Simulation summary

Formula & Space group & Functional & Size of the Ni NMR quadrupolar coupling C$_{Q}$ [MHz] & Maximum nickel nuclear quadrupole resonance (NQR) frequency [MHz] & zz component of the Ga electric-field-gradient tensor in its principal axis system [×10²¹ V/m²] & Electric field gradient asymmetry η at the gallium nucleus & Size of the Ga NMR quadrupolar coupling C$_{Q}$ [MHz] & Maximum gallium nuclear quadrupole resonance (NQR) frequency [MHz] \\
\hline
Mg$_{2}$NiGa & P6$_{3}$/mmc, no. 194 & r2SCAN & 2.87 & 1.44 & 12.7 & 0.00 & 52.7 & 26.3 \\